Simulation summary

- Y2Co2Ga (C2/c): PBEsol+DMFT electronic heat capacity coefficient γ 15.605 mJ/(mol K²)
- K$_4$CdP$_2$ (R$\bar{3}$m): r²SCAN+rVV10 vibrational entropy (50 K) 49.0 J/(mol K), vibrational entropy (100 K) 124.6 J/(mol K), vibrational entropy (200 K) 227.5 J/(mol K), vibrational entropy (298 K) 292.6 J/(mol K), vibrational entropy (600 K) 412.3 J/(mol K), vibrational entropy (1000 K) 500.5 J/(mol K)
- Sr$_9$Ni$_7$O$_{21}$ (R$\bar{3}$c): r²SCAN+U isochoric heat capacity (50 K) 130 J/(mol K), isochoric heat capacity (100 K) 329 J/(mol K), isochoric heat capacity (200 K) 592 J/(mol K), isochoric heat capacity (298 K) 729 J/(mol K), isochoric heat capacity (600 K) 866 J/(mol K), isochoric heat capacity (1000 K) 899 J/(mol K)
- CuAl (P6/mmm): DFT (r2SCAN) energy above hull 73 meV/atom, cohesive energy 3.91 eV/atom, states at Fermi level 0.30 per eV per atom, unenhanced Sommerfeld coefficient 1.44 mJ/(mol K²), density 5.05 g/cm³ [experimental value: CuAl (body-centered orthorhombic): density 5.13 g/cm³]